r2SCAN+rVV10 run on Y8SiTe3Se3 in R-3m finished: G = 38.2 GPa, E-modulus = 95.9 GPa, Poisson's ratio σ = 0.26, calculated density = 5.46 g/cm^3, bulk modulus (K) = 65.4 GPa, universal elastic anisotropy (A_U) = 1.0
r²SCAN run on Ga4Au7Y3 in C2/m, neutral Au vacancy, site 2c at 0 0 0.5, Au-rich (remark: ends as Ga on Au's site beside a vacancy of Ga) finished: energy of formation = 0.87 eV
r²SCAN run on Sn3ZnAg12 in P4/mmm finished: DOS(E_F) = 0.30 per eV per atom
r²SCAN run on La2C3 in I-43d, (100) surface, ending in half a plane of C over La2C finished: surface energy σ = 0.95 J/m^2